RuWTa₃ (Cmcm), ruthenium-99 Mössbauer spectra | DFT (r2SCAN) | Ru isomer shift relative to Ru metal: 0.01 mm/s | eQV_zz(Ru): 0.14 mm/s | principal EFG component Vzz at the Ru site: 1.78 ×10²¹ V/m² | EFG asymmetry parameter η at the Ru site: 0.70
gamma-Sr₂GeSe₄, Se vacancy (VSe), site 8c at 0.06 0.28 0.14 | r2SCAN+rVV10 with HSE06 band edges (remark: further charges may be stable) | PL FWHM (300 K, electron capture, initial charge +1): 0.49 eV